First-principles data

Within r²SCAN+rVV10 and r²SCAN, La3InSe6 (Cmc21, orthorhombic) (remark: signs depend on the cell's orientation) is found to have a piezoelectric stress coefficient e15 of 0.06 C m⁻², a piezoelectric stress coefficient e24 of 0.02 C m⁻², a piezoelectric stress coefficient e31 of -0.01 C m⁻², a piezoelectric stress coefficient e32 of -0.07 C m⁻² and a piezoelectric stress coefficient e33 of 0.05 C m⁻².
CdIn4P4S (R3m, rhombohedral) was studied in r²SCAN+rVV10 and r²SCAN (remark: signs depend on the cell's orientation), where its piezoelectric stress coefficient e15 equals -0.07 C m⁻², its piezoelectric stress coefficient e22 equals -0.08 C m⁻², its piezoelectric stress coefficient e31 equals -0.05 C m⁻² and its piezoelectric stress coefficient e33 equals 0.16 C m⁻².